Calculations on C14H12CoN2O10 (P-1) with r2SCAN+rVV10 yield an effective mass mn* for electrons 20° away from the a axis of 0.81 m_e, an electron effective mass m* along a direction tilted 28° from the reciprocal axis b* of 2.0 m_e and an electron effective mass at 5° from [11−1] of 5.7 m_e.
With r²SCAN, we obtain for tetragonal TlPb2Ta3O10 (#123) an ab-plane effective electron mass of 0.30 m_e.